Ir2RhPt in P4mm | PBEsol | ⟨ρλ⟩ (orientational average): 4.823 10⁻¹⁶ Ω m² | bulk resistivity × MFP, basal plane: 4.226 10⁻¹⁶ Ω m² | ρλ along the c-axis: 6.722 10⁻¹⁶ Ω m² | Voigt-Reuss-Hill Poisson ratio ν$_{VRH}$: 0.272 | longitudinal sound velocity v$_l$ (polycrystalline): 5.352 km/s | v$_t$ (polycrystal): 2.994 km/s
Ta$_3$VC$_4$ in Pm$\bar{3}$m | r2SCAN | G-modulus: 232 GPa | E: 560 GPa
CuBS$_2$ in Amm2 | rev-vdW-DF2 | E$_{form}$: -0.3 eV atom⁻¹
Li$_9$NSe$_3$ in Pm$\bar{3}$m | r2SCAN | D$_{calc}$: 2.81 g/cm^3 | E$_{compound}$ − E$_{competing}$ phases: 8 meV atom⁻¹ | cohesive energy of the solid: 3.16 eV atom⁻¹